First-principles data

[AM05] InMnGaF6 (P312), -1.5% biaxial strain in the (0001) plane: magnetic moment per atom = 0.56 μB/atom
[r2SCAN] NiTaO4 (I41md): magnetic moment per atom = 0.17 μB/atom
[r2SCAN+U] Sr2CrTaO6 (I4/m): magnetic moment per atom = 0.00 μB/atom
[r2SCAN+rVV10] Y5PdTe4 (I4/m): magnetic moment per atom = 0.06 μB/atom
[r2SCAN] La2AgPdO6 (P-1): magnetic moment per atom = 0.10 μB/atom
[LAK] CrOCl (chromium(III) oxychloride) (Pmmn): magnetic moment per atom = 1.00 μB/atom
[r2SCAN+rVV10] FeLaP (P4/nmm): magnetic moment per atom = 0.00 μB/atom
[r2SCAN+U] MnCr2NbO8 (Cmmm): magnetic moment per atom = 0.00 μB/atom